DFT results

r2SCAN+SOC run on Ga2Sn4BiAs (I-4) finished: cell volume = 503.7 Å³, number of formula units Z = 2
PET-MAD-S 1.6 (machine-learned potential) run on CuIn₂ (R3̄m) finished: unit cell volume (hexagonal axes) = 185.1 Å³, number of formula units Z = 3, volume per atom = 20.56 Å³
MACE-MPA-0 (machine-learned potential) run on GeSe (P6₃/mmc) finished: volume of the unit cell = 92.71 Å³, number of atoms in the cell = 4
MACE-MPA-0 (machine-learned potential) run on V₅Sn (Cmmm) finished: volume of the conventional unit cell (Z = 2) = 176.2 Å³
HSE06 hybrid DFT run on SrZn₂Pd₃ (P6/mmm) finished: unit cell volume = 111.9 Å³, number of formula units Z = 1
PET-MAD-S 1.6 (machine-learned potential) run on Cs₄PtPdF₁₂ (R3̄m) finished: volume of the conventional unit cell (hexagonal axes) = 1096 Å³, number of formula units Z = 3
r2SCAN meta-GGA run on Ni₄Pt₄Cu (I4/mmm) finished: unit cell volume = 235.8 Å³, number of atoms in the cell = 18, volume per atom = 13.10 Å³
DFT (PBEsol) run on HfTiZr₄Sn₄ (P4/m) finished: unit-cell volume = 216.0 Å³, number of formula units Z = 1
r2SCAN meta-GGA run on Sc₂ZnSb (Amm2) finished: unit cell volume (Z = 2) = 172.0 Å³
DFT (PBEsol) run on ThNiPb (P6̄2m) finished: conventional cell volume (9 atoms) = 197.7 Å³, volume per atom = 21.97 Å³
r2SCAN meta-GGA run on Co2Ni3Pt2 (C2/m) finished: conventional cell volume = 170.1 Å³, number of formula units Z = 2
r2SCAN meta-GGA run on BaNi₅InP₂ (P4/mmm) finished: cell volume (Z = 1) = 142.6 Å³, volume per atom = 15.84 Å³
r2SCAN meta-GGA run on Ba₂AcSbO₆ (C2/m) finished: unit cell volume (Z = 2) = 335.4 Å³
r2SCAN meta-GGA run on Ti₂NbMoSi₄ (Pmm2) finished: unit cell volume = 121.0 Å³, number of atoms in the cell = 8
r2SCAN meta-GGA run on BaPtGe (P2₁3) finished: unit-cell volume (12 atoms) = 313.1 Å³, volume per atom = 26.09 Å³
DFT (PBE) run on WMoO₆ (P4/mmm) finished: unit cell volume = 111.6 Å³, number of formula units Z = 1